Calculated properties

zinc-blende aluminium arsenide, biaxial ε_∥ = -1%, (001) plane
functional: AM05
energy relative to the unstrained cell: 1.623 meV/atom
mean in-plane stress, positive in tension: -1.119 GPa

Ir1 Ru1 Y1 in Imma, (001)-plane biaxial strain: -3.6%, cell clamped out of plane
functional: DFT-r2SCAN
energy relative to the unstrained cell: 69.03 meV/atom
mean in-plane stress, positive in tension: -18.72 GPa

Al1 Ga1 In1 N3 in P3m1, biaxial ε_∥ = -3%, (11-20) plane
functional: DFT-PBEsol
energy relative to the unstrained cell: 25.19 meV/atom
mean in-plane stress, positive in tension: -10.81 GPa

beta-tellurium(VI) oxide, biaxial ε_∥ = -2%, (0001) plane
functional: DFT (LDA)
energy relative to the unstrained cell: 4.356 meV/atom
mean in-plane stress, positive in tension: -3.199 GPa

H6 Mg2 Ru1 in Fm-3m, -2% [111] uniaxial strain
functional: DFT-r2SCAN
energy relative to the unstrained cell: 1.513 meV/atom
uniaxial stress, positive in tension: -2.861 GPa

SnSb3 in R-3m, -1% uniaxial strain along [11-20]
functional: SevenNet-l3i5 (machine-learned potential)
energy relative to the unstrained cell: 0.361 meV/atom
uniaxial stress, positive in tension: -0.366 GPa

ordered InP0.8Sb0.2 in Cm, +2% [100] uniaxial strain
functional: DFT-r2SCAN
energy relative to the unstrained cell: 3.310 meV/atom
uniaxial stress, positive in tension: 1.934 GPa

ordered Mg0.25Zn0.75O in Pm, +1.5% axial strain along [001] at fixed cross-section
functional: PET-OMat-S (machine-learned potential)
energy relative to the unstrained cell: 1.588 meV/atom
uniaxial stress, positive in tension: 2.767 GPa